First-principles data

Ca₂Ni₃Sn₂ intermetallic (space group Pmma, no. 51); DFT (r2SCAN); CIELAB lightness L*: 78; CIE 1976 a* coordinate: -3; b* value: 5; C*: 6
Ta₂Pd intermetallic (space group P4/nmm, no. 129); DFT (r2SCAN); total DOS at the Fermi energy calculated with SOC: 0.82 per eV per atom
magnesium indium rhodium oxide (MgInRhO₄) (space group P4₁22, no. 91); DFT (r2SCAN); minimum magnesium–oxygen bond distance d_min: 2.00 Å; minimum rhodium–oxygen bond distance d_min: 2.06 Å; minimum indium–oxygen bond distance d_min: 2.16 Å
ternesite (Ca₅Si₂O₈(SO₄)); DFT (r2SCAN); electronic part of the relative permittivity (ε_el): 2.76; ionic contribution to the dielectric constant: 5.82; refractive index: 1.66; Δn: 0.004; optical reflectivity at photon energies below E_g: 0.062; electronic contribution to the polarizability: 23.6 Å³ per formula unit [expt.: refractive index 1.63 (ternesite, least principal value, natural mineral)]
cesium rubidium bismuth oxide (CsRb₂BiO₄) (space group I4̄2m, no. 121); TASK; CBM effective mass: 1.20 m0
thallium silver barium bromide (Tl₂AgBaBr₅) (space group Cmc2₁, no. 36); r2SCAN+rVV10; mean atoms-in-molecules (AIM) charge on Tl: 0.68 e; mean atoms-in-molecules (AIM) charge on Ag: 0.46 e; mean atoms-in-molecules (AIM) charge on Ba: 1.55 e; mean atoms-in-molecules (AIM) charge on Br: -0.67 e
platinum indium arsenide (Pt₅InAs) (space group P4/mmm, no. 123); r2SCAN with spin–orbit coupling (remark: The undoped crystal's own electrons and holes change the coefficient by 10 μV/K or more up to 10²⁰ per cm³ at 300 K, up to 10²¹ at 600 K and up to 10²¹ at 900 K, and the second set's often at heavier doping and lower temperature too. Those values, of which some even have their sign reversed, hang on the overlap, and on giving electrons and holes the same relaxation time. r2SCAN can close a real gap. HSE06 gives these bands no gap); carrier concentration n = p in the undoped material at 300 K: 1.2e+21 per cm³; carrier concentration n = p in the undoped material at 600 K: 1.3e+21 per cm³; carrier concentration n = p in the undoped material at 900 K: 1.4e+21 per cm³
hexagonal La (0001) contact to rhombohedral Ba₃W₂O₉ (112̄3); r2SCAN+rVV10 with HSE06 band edges (remark: this method failed a lab check: a barrier's change between two metals on one substrate); barrier height Φ_Bn: 0.419 eV; barrier height Φ_Bp: 4.50 eV
cubic CsCdCl3 (space group Pm-3m); r2SCAN+rVV10; elastic modulus c11: 69.9 GPa; elastic modulus c12: 22.8 GPa; elastic modulus c44: 15.8 GPa
(100)-oriented half-Heusler MnPtSn surface, top layer a half-occupied layer of Pt, then MnSn; DFT (r2SCAN); scalar surface stress ½ Tr f (positive if tensile): 0.7 N/m
PdAsSe (space group P2₁3, no. 198); DFT (r2SCAN); plasma frequency ω_p: 3.6 eV; root-mean-square Fermi velocity: 0.39 ×10⁶ m/s; logarithmic average phonon frequency ω_log: 16 meV; λ-weighted rms phonon frequency √⟨ω²⟩: 19 meV; Eliashberg function moment 2∫ω α²F(ω) dω: 170 meV²; phonon energy at which the cumulative electron-phonon coupling λ(ω) reaches half its total: 17 meV
ordered Ba₁.₅Sr₀.₅Au (space group C2/m, no. 12); r2SCAN+rVV10; intraband plasma frequency: 2.24 eV; square root of the mean-square Fermi velocity: 3.16 ×10⁵ m/s; resistivity–mean free path product (ρλ): 33.3 ×10⁻¹⁶ Ω m²; smallest principal plasma frequency: 1.99 eV; Drude plasma energy (maximum over directions): 2.48 eV; ρ_0λ along the best axis: 28.5 ×10⁻¹⁶ Ω m²
Mo(110) on La-ended La2SiO5(010) (X1 oxyorthosilicate structure); r2SCAN+rVV10; interfacial separation: 1.91 Å
lead selenide (PbSe) (space group Pm3̄m, no. 221); r2SCAN+rVV10; reflectance (λ = 450 nm): 52 %; reflectance (λ = 550 nm): 50 %; reflectance (λ = 633 nm): 44 %; reflectance (λ = 650 nm): 44 %
Sc₂Sn₅ intermetallic (space group Pmmn, no. 59); DFT (r2SCAN); elastic modulus c44: 39.3 GPa; elastic modulus c55: 33.7 GPa; elastic modulus c66: 60.4 GPa
Ca₂BeGe₂O₇ (space group P4̄2₁m, no. 113); DFT (r2SCAN); average vibrational frequency of the calcium atoms: 201 1/cm; average vibrational frequency of the beryllium atoms: 661 1/cm; average vibrational frequency of the germanium atoms: 301 1/cm; average vibrational frequency of the oxygen atoms: 466 1/cm
RbNaScF5 (space group C2/c); DFT (r2SCAN); electron effective mass m_e* at 2° from c: 1.6 m0; m_n* at 2° to the bc-plane normal: 8.7 m0; electron effective mass along b: 9.3 m0
BSbO4 (space group F-43m); DFT (r2SCAN) (remark: doubtful: two programs disagree under PBEsol); calculated direct gap E_g,dir: 3.022 eV
antifluorite Li2Se (space group Fm-3m), (331) surface, ending in Li over Se, from the bulk band edges; hybrid DFT (HSE06); E_vac − E_CBM: 1.78 eV
LaMgPt₂ intermetallic (space group R3̄m, no. 166); DFT (r2SCAN); ΔH_f: -1.05 eV per atom
CoGaRhO4 (space group P4122), at 600 K; r2SCAN+U; 50% quantile of the κ_L-weighted phonon frequency distribution for a 100 nm grain size: 86 1/cm; 90% quantile of the κ_L-weighted phonon frequency distribution for a 100 nm grain size: 174 1/cm
Sc3SiN2 (space group P63/mmc), (21-30) surface; DFT (r2SCAN); WF: 2.39 eV
titanium aluminum nitride (Ti₆Al₂N) (space group P3̄m1, no. 164); DFT (r2SCAN); partial DOS of Ti 3d states at E_F per eV and Ti atom: 0.51; partial DOS of Al 3p states at E_F per eV and Al atom: 0.10; partial DOS of N 2p states at E_F per eV and N atom: 0.030
ZrNi₄Al₂ intermetallic (space group P2₁/m, no. 11); DFT (r2SCAN); partial DOS of Zr 4d states at E_F per eV and Zr atom: 0.58; partial DOS of Ni 3d states at E_F per eV and Ni atom: 0.49; partial DOS of Al 3p states at E_F per eV and Al atom: 0.32